Simulation summary

formula	space group	method	remark	result
Y2Hf2Ni3	R-3m	DFT (PBEsol)	-	unit cell volume (hexagonal axes, 21 atoms) 408.5 Å³
Ca2TmCu6Ge6	Fmmm	DFT (r2SCAN)	-	unit cell volume 1013 Å³; number of formula units Z 4
monoclinic GaAl2N3	Cm	DFT (PBE)	-	unit cell volume (Z = 4) 264.1 Å³
monoclinic In2GaAlN4	Pm	DFT (PBE)	-	unit cell volume 108.6 Å³; number of formula units Z 1
Zr24W7N48Te	Cm	DFT (r2SCAN)	-	unit cell volume 2005 Å³; number of formula units Z 2
monoclinic IrNiCu2Ag3	Cm	DFT (PBEsol)	-	unit cell volume 194.2 Å³; number of formula units Z 2; volume per atom 13.87 Å³
rhombohedral NaMgP	R-3m	PET-MAD-S 1.6 (machine-learned potential)	-	unit cell volume (hexagonal axes, Z = 6) 386.7 Å³
Re7Ir	Pmma	DFT (r2SCAN)	-	unit cell volume 233.4 Å³; number of formula units Z 2
tetragonal Be2SnSiP4	I-4	DFT (r2SCAN)	-	unit cell volume 291.6 Å³; number of formula units Z 2
orthorhombic Cs2NaScAs2	Ibam	DFT (PBE)	-	unit cell volume (24 atoms) 825.1 Å³
L11 PtCu	R-3m	PW91	-	unit cell volume (hexagonal axes) 84.25 Å³; number of formula units Z 3; volume per atom 14.04 Å³
cubic ZnAg3	Pm-3m	rev-vdW-DF2	-	unit cell volume (4 atoms) 67.12 Å³
monoclinic In3AlSb2As2	C2	DFT (LDA)	-	unit cell volume (16 atoms) 464.8 Å³; volume per atom 29.05 Å³
triclinic PdRuMoO6	P1	DFT (r2SCAN)	-	unit cell volume 827.3 Å³; number of atoms in the cell 72
rhombohedral GaAlN2	R3m	DFT (LDA)	-	unit cell volume (hexagonal axes) 128.3 Å³; number of formula units Z 3
rhombohedral Mg3Ta2O8	R-3m	DFT (r2SCAN)	-	unit cell volume (hexagonal axes) 466.4 Å³; number of formula units Z 3; volume per atom 11.96 Å³
hexagonal YGaO3	P6_3cm	DFT (r2SCAN)	-	unit cell volume 369.9 Å³; number of formula units Z 6
monoclinic PrEuTiO4	Cc	r2SCAN+U	-	unit cell volume 1552 Å³; number of formula units Z 16
Mn2Be3Si	R-3m	DFT (r2SCAN)	-	unit cell volume (hexagonal axes) 177.3 Å³; number of formula units Z 3
HfSSe	P2	rev-vdW-DF2	doubtful: it relaxed to a cell whose proportions differ from the given one's by over 8%	unit cell volume (3 atoms) 86.87 Å³
orthorhombic WMo3Se8	Pmm2	PBE+D3(BJ)	-	unit cell volume 236.5 Å³; number of formula units Z 1; volume per atom 19.71 Å³
rhombohedral Mg2PCl	R3m	PBEsol+D3(BJ)	-	unit cell volume (hexagonal axes, 12 atoms) 283.3 Å³
orthorhombic Mg2HgZnSeTe3	Amm2	DFT (PBEsol)	-	unit cell volume (32 atoms) 975.6 Å³
tetragonal Nb2Si2C3	I4/mmm	DFT (r2SCAN)	-	unit cell volume 159.0 Å³; number of formula units Z 2; volume per atom 11.36 Å³